Computed values

Formula	Symmetry	Case	observed	Method	Remark	Result
Na₂SeO₄	Cmcm, #63	-	-	DFT-PBEsol	without LO-TO splitting	ω_max(Γ) 893 cm^-1
N₂H₆B₂F₈	P1̄, #2	-	-	r2SCAN+rVV10	-	density of states effective mass for electrons 2.3 m_e; NC (300 K) 8.7e+19 cm^-3; CB1–CB2 separation 0.82 eV; valence-band hole effective mass 15 m_e; density of states effective mass of holes 20 m_e; valence-band effective DOS at 300 K 2.2e+21 cm^-3
Ir₅MnTi₆	Cmmm, #65	193Ir Mössbauer spectrum	-	DFT-r2SCAN	-	mean isomer shift δ with respect to metallic iridium 1.50 mm/s
ZrBa₆O₈	Fm3̄m, #225	-	-	DFT-HSE06	-	calculated minimum direct band gap 4.00 eV; calculated Eg (with SOC) 3.93 eV
C₆H₉AlF₃NO	P2₁/c, #14	-	-	HSE06+D3(BJ)	doubtful	hole effective mass (harmonic mean over directions) 4.395 m_e
Mn₈Nb₃Ti	Cm, #8	-	-	DFT-r2SCAN	-	number of 3d electrons per titanium atom in filled states 2.9; occupied Ti 3d band center relative to the Fermi level -1.58 eV; number of 4d electrons per niobium atom in filled states 4.4; occupied Nb 4d band center relative to the Fermi level -2.02 eV; number of 3d electrons per manganese atom in filled states 5.7; occupied Mn 3d band center relative to the Fermi level -2.80 eV
hcp Ni	P63/mmc	+1.5% uniaxial strain along [0001]	unstrained Ni (hcp, P63/mmc): a = 2.495, c = 4.048 Å (298 K); unstrained Ni (α): density 8.9 g/cm³ (293 K)	DFT-PBEsol	-	a 2.437 Å; unit-cell parameter c 4.075 Å; density 9.303 g cm⁻³; mean nearest-neighbour (NN) spacing 2.437 Å; min. Ni–1NN distance 2.437 Å; longest Ni bond length in the first coordination shell 2.476 Å
Ag₃SeF₂	Immm, #71	(010) slab, 10.3 Å film	-	r2SCAN+SOC	-	calculated band gap 0.00 eV
Li₄SeO₅	C2/c, #15	zinc on the lithium site, site 8f at 0.2 0.34 0.15	-	r2SCAN with HSE06 band edges	further charges may be stable	emission bandwidth at 300 K for hole capture by a center of charge -1 0.70 eV
In₂TaTi	P4/mmm, #123	-	-	MACE-MPA-0 (machine-learned potential)	-	C44 85.18 GPa; ν_VRH 0.317; polycrystalline longitudinal sound velocity 4.463 km/s; polycrystalline shear wave velocity 2.313 km/s; Debye temperature ΘD from the average sound velocity 287.9 K
InCu₂SbO₆	R3, #146	-	-	DFT-r2SCAN	-	volume 11.2 A^3/atom
Ti₄C₃N	R3̄m, #166	(011̄8) slab	-	learned potential, on a structure that it relaxed and DFT didn't	-	ΔE_H* (MLFF energy and relaxation, not DFT-relaxed) -0.29 eV; ΔE_N* (MLFF energy and relaxation, not DFT-relaxed) 0.23 eV; hydrogen adsorption energy minus nitrogen adsorption energy from a machine-learning force field (MLFF), on an MLFF-optimised structure not optimised by DFT -0.51 eV
AlCdIO₆	P3̄1c, #163	at 300 K	-	DFT-r2SCAN	-	κL along a 9.7 W/(m K); lattice thermal conductivity along the b axis 9.7 W/(m K); κ_lat (c axis) 5.3 W/(m K)
GaMn	P2₁3, #198	-	-	DFT-r2SCAN	-	volume 14.5 A^3/atom
ScPdPtIn	F-43m	-	-	DFT-r2SCAN	-	volume 17.4 A^3/atom
CrV₆Ti	Pm3̄, #200	-	-	DFT-r2SCAN	-	modulus of rigidity 52 GPa; Young's modulus 141 GPa